HgGa2S2 [P63/mmc] by r²SCAN+rVV10 => magnetic moment 0.00 μB per formula unit
MnFe<sub>2</sub> [I4<sub>1</sub>/amd] by r²SCAN => M<sub>tot</sub> per f.u. 0.00 μB